DFT results

At the r2SCAN+U level, Cs2KFeOF5 (I4mm) shows a hole effective mass in the ab plane of 33 m₀.

At the HSE06+D3 level, CsZnAlTe₃ (#17) shows a calculated smallest direct gap of 2.42 eV, a calculated E_g (with SOC) of 2.20 eV, a density of 5.21 g/cm^3 and a decomposition energy ΔE_d (compound minus competing phases) of 53 meV/atom.

At the r2SCAN+D4 level, P substituting for Se (6-fold site) in Ca2Al2Se5 (P-3m1) (1 in 20) (remark: doubtful: the moment doesn't fit the electron count, so bands are partly filled on this k-mesh) shows a net magnetic moment of the simulation cell (spin only) of 0.778 μ_B and a largest local spin magnetic moment μ_spin of 0.227 μ_B.

At the r2SCAN level, FePt9In2 (P4/mmm) shows a calculated E_g of 0.00 eV.

According to HSE12, MgTe (P63/mmc) (at 4 GPa) has an E_onset (α = 10 μm⁻¹) of 4.180 eV, a R(589 nm) of 18.80 %, a real refractive index (589 nm) of 2.531, an imaginary refractive index (589 nm) of 0.001, a real refractive index (193 nm) of 2.203 and an imaginary refractive index (193 nm) of 2.587.

In experiments on undoped MgTiO3 (R-3), the band gap is 3.7 eV (298 K). At the HSE06 level, a substitutional bismuth impurity at the titanium site (Bi_{Ti}) in lithium niobate-type MgTiO₃ (1 out of 8) shows a calculated largest spacing between adjacent energy levels near the Fermi level of 1.726 eV, a calculated energy gap between occupied and unoccupied states of 0.985 eV, a net magnetic moment of the simulation cell (spin only) of 1 μ_B and a largest local spin magnetic moment μ_spin of 0.193 μ_B.

At the r2SCAN level, Pt2Cu3Ga (C2/c) shows an unscreened Drude plasma energy of 5.73 eV, a minimum unscreened plasma energy over polarizations of 4.73 eV, a lowest plasmon energy ħω_pl of 14.18 eV, a −Re(ε)/Im(ε) at a wavelength of 633 nm of 0.35, a solar absorptance α_s (opaque) of 37 % and a T_lum (film thickness 10 nm) of 27 %.

At the HSE06 level, Y₂CTe (#160) shows a calculated smallest direct gap of 0.93 eV and a calculated E_g (with SOC) of 0.00 eV.

At the PBEsol level, MgPb₂ZnSe₄ (#82) shows a harmonic mean of the directional hole effective masses of 0.676 m₀.

At the PBEsol level, Mg₃Zn₃S₂Te₂Se₂ (#8) shows a conduction-band effective mass of 0.15 m₀.

At the PBEsol level, a substitutional rhenium impurity at the nickel site (Re_{Ni}) in rhombohedral Ni₃C (1 out of 24) shows a DOS within ~0.4 eV of E_F of 0.618 states/eV per atom.

According to r2SCAN, BaRh₂Si₂ (#139) has a 5d-projected local density of states at the Fermi level per eV per barium atom of 0.21, a 4d-projected local density of states at the Fermi level per eV per rhodium atom of 0.18 and a 3p-projected local density of states at the Fermi level per eV per silicon atom of 0.21.

At the QSGW with the vertex level, Mg₂Hg₂TeSe₃ (#5) shows a quasiparticle band gap from QSGW including vertex corrections of 2.11 eV and a lowest direct QP bandgap (QSGW incl. vertex correction) of 2.11 eV.

According to r2SCAN, the (102) surface of SmCuS2 (P21/c) (ending in Cu over Sm) has a Cu surface-atom displacement along the outward normal, referenced to the slab center of -0.90 Å.

At the r2SCAN level, Mg₈In₂Bi (#12) shows an unscreened Drude plasma energy of 6.14 eV, a minimum unscreened plasma energy over polarizations of 5.92 eV, a lowest plasmon energy ħω_pl of 11.51 eV, a −Re(ε)/Im(ε) at a wavelength of 633 nm of 1.2, a solar absorptance α_s (opaque) of 18 % and a T_lum (film thickness 10 nm) of 17 %.

At the r2SCAN level, CaAu₄Zn₂ (#139) shows an elastic stiffness C11 of 138 GPa, an elastic stiffness C12 of 104 GPa, an elastic stiffness C13 of 71.6 GPa, an elastic stiffness C33 of 189 GPa, an elastic stiffness C44 of 12.3 GPa and an elastic stiffness C66 of 19.6 GPa.

Measurements on CoS2 (cattierite, Pa-3) find a density of 4.8 g/cm³. At the r2SCAN level, marcasite CoS₂ shows a density of 4.73 g/cm^3.

At the PET-OMat-S (machine-learned potential) level, InGa3SbAs3 (P1) shows a Hill shear modulus of 30.74 GPa, a Young's modulus (Voigt–Reuss–Hill average) of 77.02 GPa, a Poisson's ratio (Voigt–Reuss–Hill average) of 0.253, an estimated Vickers hardness (empirical correlation) of 4.642 GPa, a longitudinal wave speed c_L in a polycrystal of 4.226 km/s and a v_t (polycrystal) of 2.431 km/s.

According to r2SCAN, a-Zr₅₂Pt₃₄Fe₁₄ (remark: a learned potential made the glass) has a density of 10.742 g/cm^3, a mean coordination number (MCN) of 12.09, an average bond distance of 2.984 Å and a formation energy relative to the pure elements of -0.665 eV atom⁻¹.

According to r2SCAN, Y2ScIn (P21/m) has an antiferromagnetic-to-paramagnetic transition temperature of 117 K, a mean-field transition temperature T_MF of 152 K, a Weiss constant θ of 30 K, a spin-wave bandwidth of 271 meV, a maximum magnon velocity v_max of 56 km/s and a spin-wave velocity along the slowest direction of 33 km/s.

According to r2SCAN+U, the (105) surface of ZnNi4O5 (Immm) (ending in ZnNi4O5 over ZnNi4O5) has a calculated forbidden gap width at the crystal surface of 2.49 eV.

According to PET-OMat-S+D3(BJ) (machine-learned potential), CH₆BF₄N₃ (#160) (P = 3 GPa) (remark: without LO-TO splitting) has a highest phonon wavenumber at q = 0 (without LO–TO splitting) of 3558 cm-1.

At the r2SCAN level, CeAu₂Si₂ (#139) shows an electric field gradient (EFG) V_zz at silicon nuclei of 0.78 ×10²¹ V/m² and an asymmetry parameter of the electric field gradient at Si of 0.39.

According to r2SCAN with HSE06 band edges, a substitutional arsenic impurity at the phosphorus site (As_{P}) in alpha-ZnP₂ (#96) (Wyckoff site 8b, x = 0.18, y = 0.7, z = 0.44, growth conditions minimizing the defect formation energy) has a midgap formation energy of 0.11 eV.